Simulation summary

Within r2SCAN+rVV10, Cs$_2$CuAmCl$_6$ (Fm$\bar{3}$m) is found to have a real part of the dielectric function at 633 nm of 3.1 and an imaginary part of the dielectric constant at a wavelength of 633 nm of 0.01.
Within DFT (r2SCAN), the (130) face of Nb$_4$PtZn$_2$ (Cmmm) is found to have a surface formation energy of 2.31 J/m^2.
LaScPd$_6$ (P4/mmm) was studied in DFT (r2SCAN), where its density of states at the Fermi energy equals 0.29 per eV per atom.
Within DFT (r2SCAN), ScAuSi (P$\bar{6}$m2) is found to have a rate of change of the top mode's frequency with pressure of 4.8 cm-1/GPa, a γ$_i$ of the highest-frequency mode of 1.80, a minimum phonon Gruneisen parameter with a low-frequency cutoff of 50 cm-1 of 1.48 and a bulk modulus B of 120 GPa.
Within B1WC, SnHg3Se2Te2 (Cmm2) is found to have a calculated band-gap energy of 0.56 eV.
BaSr$_3$Te$_4$ (Pm$\bar{3}$m) was studied in hybrid DFT (HSE06), where its high-frequency dielectric constant equals 5.32, its refractive index (RI) equals 2.31, its linear birefringence equals 0.000, its sub-bandgap reflectance equals 0.156 and its α$_e$ equals 43.6 Å³ per formula unit.
An In$_{\mathrm{As}}^{0}$ center (site 3 of 3) in In$_6$P$_2$As$_3$Sb (C2) (36-atom cell) was studied in DFT (r2SCAN), where its calculated occupied-unoccupied gap equals 0.000 eV.
CoSn(BO3)2 (R-3) was studied in r2SCAN+U, where its average volume per atom equals 9.7 Å³/atom.
CsPtUTe3 (Cmcm) was studied in r2SCAN+rVV10, where its size of the spin moment per uranium atom with spin-orbit interaction included equals 1.90 Bohr magnetons.
Within r2SCAN+D3(BJ), LuSbCl$_6$ (C2) is found to have an average volume per atom of 29.2 Å³/atom.
Within r2SCAN+U, CaMnTi$_2$O$_6$ (P4$_2$mc) is found to have a Néel temperature of 18 K, a T$_{MFA}$ of 28 K, a θ$_{CW}$ of -12 K, a magnon bandwidth W of 4.1 meV, a maximum magnon velocity v$_{max}$ of 1.2 km/s and a slowest magnon speed of 0.55 km/s.
SrPdAu$_4$ (P$\bar{6}$m2) was studied in DFT (PBEsol), where its wavenumber of the lowest-lying optical phonon at the Brillouin zone centre (negative if imaginary) equals 51.47 cm^-1, its 300 K lattice-scattering resistivity in the basal plane equals 12.49 micro-ohm cm, its phonon-limited electrical resistivity ρ$_c$ at 300 K equals 9.528 micro-ohm cm, its λ equals 0.211 and its 300 K electron mean free path equals 17.78 nm.
Ag$_3$PS$_4$ (Pmn2$_1$) (+1% biaxial strain in the (100) plane) was studied in DFT (r2SCAN), where its wavenumber of the lowest-lying optical phonon at the Brillouin zone centre (negative if imaginary) equals 25.37 cm^-1, its average electronic part of the relative permittivity equals 6.404 and its long-wavelength refractive index n$_∞$ averaged over polarisation directions equals 2.531.
Ba$_2$SrV$_2$O$_8$ (R$\bar{3}$m) was studied in DFT (r2SCAN), where its m*$_{DOS}$ (electrons) equals 4.9 m₀, its N$_c$ at 300 K equals 2.7e+20 cm⁻³, its energy offset of the second conduction band from the first equals 0.21 eV, its effective hole mass equals 3.6 m₀, its density of states effective mass of holes equals 6.1 m₀ and its VB effective density of states at 300 K equals 3.8e+20 cm⁻³.
Within DFT (r2SCAN), Cu$_3$CrS$_4$ (P$\bar{4}$3m) (at 300 K) is found to have a phonon frequency below which 50% of the heat is carried for a grain size of 100 nm of 51 cm^-1 and a phonon frequency below which 90% of the heat is carried for a grain size of 100 nm of 85 cm^-1.
BaGdCuSe$_3$ (Cmcm) (at 600 K) was studied in r2SCAN+rVV10, where its κ-weighted median phonon group velocity for transport along the least conductive direction equals 1.5 km/s and its median lifetime of heat-carrying phonons along the direction of lowest thermal conductivity equals 9.2 ps.
TiNiIr$_2$ (P4/mmm) was studied in DFT (r2SCAN), where its E$_f$ equals -0.68 eV atom⁻¹.
Electron transport in Sr$_2$HfZrO$_6$ (Fm$\bar{3}$m) was studied in HSE06 + SOC, where its largest ratio of power factor to scattering time at 300 K with a thermopower of at least 100 μV/K in magnitude equals 9.1 ×10¹⁰ W/(m K² s) and its largest ratio of power factor to scattering time at 600 K with a thermopower of at least 100 μV/K in magnitude equals 33 ×10¹⁰ W/(m K² s).
Ti$_3$PdAl$_4$ (P4/mmm) was studied in G0W0@r2SCAN, where its G0W0 electron lifetime at 2 eV equals 4.3 fs, its electron inelastic mean free path λ at 2 eV in the G0W0 approximation equals 1.3 nm, its electron inelastic mean free path λ at 5 eV in the G0W0 approximation equals 0.7 nm, its G0W0 hole lifetime at 2 eV equals 4.5 fs and its inelastic mean free path (IMFP) of 2 eV holes from G₀W₀ equals 1.86 nm.
Within r2SCAN+rVV10, Cs$_2$ZnSiS$_4$ (Fddd) is found to have a closest Si–S contact distance of 2.14 Å, a closest Zn–S contact distance of 2.33 Å and a closest Cs–S contact distance of 3.53 Å.
Within r2SCAN+U, CaNiVO(PO$_4$)$_2$ (Pnma) is found to have an energy above the hull (EAH) of 0.0 meV/atom and a ρ of 3.56 g/cm³.
Ca$_2$SF$_2$ (P$\bar{3}$m1) (at 600 K) was studied in DFT (r2SCAN), where its lattice thermal conductivity equals 3.2 W/mK, its isotopically pure κ$_{ph}$ equals 3.2 W/mK, its lattice thermal conductivity of a polycrystal with 100 nm grains equals 2.8 W/mK, its phonon thermal diffusivity D$_{ph}$ equals 1.4 mm²/s, its volumetric heat capacity at constant volume equals 2.33 MJ/(m³ K) and its anharmonic phonon linewidth as a percentage of phonon frequency (weighted by heat capacity) equals 5.7.
Measurements on NaSbSe2 (Fm-3m) find a band gap of 1.3 eV (298 K, approximate). NaSbSe2 (R-3m) was studied in HSEsol, where its calculated direct band gap equals 1.415 eV.
Within DFT (r2SCAN), YOF (P2$_1$/c) is found to have a c$_v$ at 298 K of 0.499 J/g·K.